First-principles data

Task: estimate the r²SCAN result for a (010) slab of orthorhombic Cu$_2$Ga$_3$Hf$_2$ (Cmmm, #65).
Answer: adsorption energy of whole NH3 in r2SCAN -1.40 eV